According to DFT-r2SCAN, tetragonal Ba-Zn-Al-Sn compound BaZn2AlSn (space group I4mm, no. 107) has a mean Bader basin volume (Ba) of 27.0 Å³, a mean Bader basin volume (Zn) of 21.6 Å³, a mean Bader basin volume (Al) of 17.7 Å³ and a mean Bader basin volume (Sn) of 32.8 Å³. According to DFT-r2SCAN, tetragonal Nb-Cr-Mn compound Nb2CrMn (space group P4/mmm, no. 123) has an energy of formation of 0.09 eV/atom.